{"compound": "orthorhombic NbVPt₄", "space_group": "Pmmm", "method": "r²SCAN", "Drude plasma energy ħΩ_p [eV]": 4.20, "root-mean-square Fermi velocity [×10⁵ m/s]": 4.51, "bulk resistivity × electron mean free path [×10⁻¹⁶ Ω m²]": 14.7, "minimum unscreened plasma frequency [eV]": 2.66, "maximum plasma energy ħω_p [eV]": 5.52, "resistivity–mean free path product along the best axis [×10⁻¹⁶ Ω m²]": 9.26}
{"compound": "tetragonal ScFeSi", "space_group": "I4/mmm", "method": "r²SCAN", "Drude plasma energy ħΩ_p [eV]": 3.20, "root-mean-square Fermi velocity [×10⁵ m/s]": 3.20, "bulk resistivity × electron mean free path [×10⁻¹⁶ Ω m²]": 16.2, "minimum unscreened plasma frequency [eV]": 3.16, "maximum plasma energy ħω_p [eV]": 3.26, "resistivity–mean free path product along the best axis [×10⁻¹⁶ Ω m²]": 16.2}
{"compound": "MgZr3Mn2", "space_group": "P4/mmm", "method": "r²SCAN", "Drude plasma energy ħΩ_p [eV]": 4.15, "root-mean-square Fermi velocity [×10⁵ m/s]": 4.39, "bulk resistivity × electron mean free path [×10⁻¹⁶ Ω m²]": 13.1, "minimum unscreened plasma frequency [eV]": 3.47, "maximum plasma energy ħω_p [eV]": 4.45, "resistivity–mean free path product along the best axis [×10⁻¹⁶ Ω m²]": 11.4}
{"compound": "Ca3Pt7B2", "space_group": "R-3m", "method": "r²SCAN", "Drude plasma energy ħΩ_p [eV]": 3.05, "root-mean-square Fermi velocity [×10⁵ m/s]": 5.58, "bulk resistivity × electron mean free path [×10⁻¹⁶ Ω m²]": 31.8, "minimum unscreened plasma frequency [eV]": 2.60, "maximum plasma energy ħω_p [eV]": 3.80, "resistivity–mean free path product along the best axis [×10⁻¹⁶ Ω m²]": 22.4}